## hafnium titanium oxide HfTi3O8 (Cmmm)
SevenNet-l3i5 (machine-learned potential) results
conventional cell volume: 235.0 Å³
number of formula units Z: 2
volume per atom: 9.794 Å³

## InScGaN3 (Cm)
MACE-MPA-0 (machine-learned potential) results
conventional cell volume: 337.5 Å³
number of atoms in the cell: 24
volume per atom: 14.06 Å³

## arsenic trichloride (R-3)
r2SCAN+D3(BJ) results
conventional cell volume (hexagonal axes): 717.3 Å³
number of atoms in the cell: 24
volume per atom: 29.89 Å³

## cubic Laves phase YCo2
r2SCAN results
conventional cell volume (Z = 8): 368.7 Å³